Calculated properties

scheelite-type BaWO4 (I41/a), element: O by DFT-r2SCAN → average screening contribution to the O 1s shift 1.67 eV